Simulation summary

| Formula | Symmetry | Functional | Energy offset between the first and second valence bands [eV] |
|---|---|---|---|
| Rb2PaOCl5 | I4mm | r2SCAN+rVV10 | 0.04 |
| Cs2TlAlH6 | Fm-3m | DFT (r2SCAN) | 1.02 |
| Ba2Bi2O2Se3 | C2/m | r2SCAN+rVV10 | 0.90 |
| BaCuPaS4 | P21/m | DFT (r2SCAN) | 0.07 |
| cubic CsPbBr3 | Pm-3m | r2SCAN+rVV10 | 1.73 |
| CdZnF4 | I41/a | DFT (r2SCAN) | 0.00 |
| KTl2GaCl6 | P-3m1 | r2SCAN+rVV10 | 0.04 |
| Rb2TlCd2F7 | I4/mmm | DFT (r2SCAN) | 0.00 |
| ZrGe2O6 | P-31m | DFT (r2SCAN) | 0.00 |
| RbAgHfSeS2 | P21/m | r2SCAN+rVV10 | 0.32 |
| CsLaO2 | R-3m | DFT (r2SCAN) | 0.00 |
| BaCa6O(PO4)4 | R-3m | DFT (r2SCAN) | 0.00 |